First-principles data

With r²SCAN, we obtain for the (111) face of CaSn₃ in Pm3̄m (outermost layer CaSn₃, subsurface CaSn₃) a work function φ of 3.60 eV.
With r²SCAN, we obtain for the (001) face of Hf₂Zn in I4/mmm (outermost layer Hf, subsurface Hf) a work function φ of 3.84 eV.
Calculations on the (111) face of D03 triiron silicide (outermost layer a half-occupied layer of Fe, subsurface Fe and Fe) with r²SCAN yield a work function φ of 4.11 eV.
Calculations on the (110) face of V₅WRu₄ in P4/mmm (8.5 Å thin film) with HSE06 yield a work function φ of 4.80 eV.
With r²SCAN, we obtain for the (010) surface of Mn2CoIn in Imm2 a work function φ of 4.33 eV.
Calculations on the (111) face of Ba₂SmReO₆ in Fm3̄m (outermost layer a half-occupied layer of Sm, subsurface Ba) with r²SCAN yield a work function φ of 2.74 eV.
With r²SCAN, we obtain for the (116) face of ThCo₂B₂ in I4/mmm (without spin polarization) a work function φ of 3.58 eV.
With r²SCAN, we obtain for the (30-32) surface of Mg2In in P-62m a work function φ of 3.77 eV.
Calculations on the (11-20) surface of Nb2PtAl3 in P63/mmc with r²SCAN+rVV10 yield a work function φ of 4.15 eV.
With r²SCAN, we obtain for the (100) surface of LaRhIn5 in P4/mmm (ending in half a plane of In over LaRhIn2) a work function φ of 3.94 eV.
Calculations on the (101̄1) face of ditungsten nitride (W₂N) in P6₃/mmc (outermost layer N, subsurface W) with r²SCAN yield a work function φ of 4.66 eV.
Calculations on the (10-10) surface of Cr2Mn in P-3m1 (10.2 Å film) with r²SCAN yield a work function φ of 4.28 eV.
Calculations on the (011̄1) face of Mg₃Nb₆O₁₁ in P3̄m1 (outermost layer Mg, subsurface Nb) with r²SCAN yield a work function φ of 1.95 eV.
Calculations on the (001) surface of Y5PdAl4 in P4/mmm (ending in half a plane of Pd over Y) with r²SCAN yield a work function φ of 4.12 eV.
Calculations on the (0001) face of Cu₃Cr₈SnS₁₆ in R3m (outermost layer Sn, subsurface 3 S) with r²SCAN yield a work function φ of 5.36 eV.
With r²SCAN, we obtain for the (100) face of CsCl-type PdIn (outermost layer In, subsurface Pd) a work function φ of 4.36 eV.